DFT results

We ran PBEsol+DMFT on orthorhombic AlW$_2$Ti (#44) and found that its electronic specific heat coefficient C$_{el}$/T is 6.184 mJ/(mol K²).

When hexagonal MoAu$_5$ (#189) is calculated with PBEsol+DMFT, the electronic specific heat coefficient C$_{el}$/T is 24.720 mJ/(mol K²).

We ran PBEsol+DMFT on Co2Pt4AuCu (P4mm) and found that its electronic specific heat coefficient C$_{el}$/T is 107.52 mJ/(mol K²).

When tetragonal TaVMn$_4$Ga$_2$ (#139) is calculated with PBEsol+DMFT, the electronic specific heat coefficient C$_{el}$/T is 122.00 mJ/(mol K²).

We ran PBEsol+DMFT on tetragonal CoPt$_2$Zn (#99) and found that its electronic specific heat coefficient C$_{el}$/T is 61.60 mJ/(mol K²).

When tetragonal Sc$_2$OsNi (#123) is calculated with PBEsol+DMFT, the electronic specific heat coefficient C$_{el}$/T is 3.620 mJ/(mol K²).

When orthorhombic Zr$_2$Ti$_2$Fe$_2$As$_3$ (#38) is calculated with PBEsol+DMFT, the electronic specific heat coefficient C$_{el}$/T is 29.124 mJ/(mol K²).

We ran PBEsol+DMFT on monoclinic CrAs$_2$ (#12) (uniaxial [001] strain of +4.5%) and found that its electronic specific heat coefficient C$_{el}$/T is 4.359 mJ/(mol K²).

We ran PBEsol+DMFT on monoclinic HfNbS$_2$Te$_2$ (#10) and found that its electronic specific heat coefficient C$_{el}$/T is 9.918 mJ/(mol K²).

When TiNbGe (Ima2) is calculated with PBEsol+DMFT, the electronic specific heat coefficient C$_{el}$/T is 5.235 mJ/(mol K²).

We ran PBEsol+DMFT on the (11-20) surface plane of rhombohedral La$_2$NiCuO$_6$ (#148) (5.4 Å slab) and found that its electronic specific heat coefficient C$_{el}$/T is 40.99 mJ/(mol K²).

When tetragonal Ni$_8$Sn (#139) (-3% equibiaxial strain in (001)) is calculated with PBEsol+DMFT, the electronic specific heat coefficient C$_{el}$/T is 76.635 mJ/(mol K²).

When monoclinic TiNiAl$_6$ (#12) (C2/m-ordered, unlike-pair fraction 50%) is calculated with PBEsol+DMFT, the electronic specific heat coefficient C$_{el}$/T is 8.176 mJ/(mol K²).

We ran PBEsol+DMFT on tetragonal Ni$_3$P$_2$ (#115) (uniaxial [100] strain of +2%) and found that its electronic specific heat coefficient C$_{el}$/T is 9.630 mJ/(mol K²).

We ran PBEsol+DMFT on cubic Nb$_3$CrC$_4$ (#221) and found that its electronic specific heat coefficient C$_{el}$/T is 28.896 mJ/(mol K²).

We ran PBEsol+DMFT on trigonal Co$_7$Ni$_2$ (#162) and found that its electronic specific heat coefficient C$_{el}$/T is 149.85 mJ/(mol K²).

When rhombohedral W$_4$Nb$_3$ (#166) is calculated with PBEsol+DMFT, the electronic specific heat coefficient C$_{el}$/T is 7.651 mJ/(mol K²).

When PdNi6 (R-3m) is calculated with PBEsol+DMFT, the electronic specific heat coefficient C$_{el}$/T is 175.21 mJ/(mol K²).

When the (001) surface plane of cubic LaRhSi (#198) (6.3 Å slab) is calculated with PBEsol+DMFT, the electronic specific heat coefficient C$_{el}$/T is 4.959 mJ/(mol K²).

When cubic CuNiP (#216) is calculated with PBEsol+DMFT, the electronic specific heat coefficient C$_{el}$/T is 4.878 mJ/(mol K²).

We ran PBEsol+DMFT on orthorhombic HfTi$_2$N (#65) and found that its electronic specific heat coefficient C$_{el}$/T is 3.856 mJ/(mol K²).

When a (001) film of Ir6NiGa5 (about 13 Å thick ({110} on the underlying cubic axes)) is calculated with PBEsol+DMFT, the electronic specific heat coefficient C$_{el}$/T is 22.93 mJ/(mol K²).

We ran PBEsol+DMFT on monoclinic FeNiSe$_4$ (#14) and found that its electronic specific heat coefficient C$_{el}$/T is 18.618 mJ/(mol K²).

When tetragonal Al$_2$Ni (#141) is calculated with PBEsol+DMFT, the electronic specific heat coefficient C$_{el}$/T is 2.577 mJ/(mol K²).

We ran PBEsol+DMFT on trigonal NbSnS$_2$Se$_2$ (#164) (-0.5% equibiaxial strain in (0001)) and found that its electronic specific heat coefficient C$_{el}$/T is 6.558 mJ/(mol K²).

We ran PBEsol+DMFT on Ca2HfVN4 (P2/m) and found that its electronic specific heat coefficient C$_{el}$/T is 13.440 mJ/(mol K²).

When rhombohedral CoRhAl$_6$ (#160) is calculated with PBEsol+DMFT, the electronic specific heat coefficient C$_{el}$/T is 23.784 mJ/(mol K²).

We ran PBEsol+DMFT on monoclinic Ti$_2$SSe$_3$ (#6) and found that its electronic specific heat coefficient C$_{el}$/T is 2.526 mJ/(mol K²).

When tetragonal Fe$_3$B$_2$ (#127) is calculated with PBEsol+DMFT, the electronic specific heat coefficient C$_{el}$/T is 82.55 mJ/(mol K²).

We ran PBEsol+DMFT on tetragonal Sr$_2$Rh$_4$NiSn$_3$ (#115) and found that its electronic specific heat coefficient C$_{el}$/T is 20.34 mJ/(mol K²).

When tetragonal BaSrPdO$_2$Se (#139) is calculated with PBEsol+DMFT, the electronic specific heat coefficient C$_{el}$/T is 5.412 mJ/(mol K²).

We ran PBEsol+DMFT on tetragonal Ni$_5$Au (#123) and found that its electronic specific heat coefficient C$_{el}$/T is 129.90 mJ/(mol K²).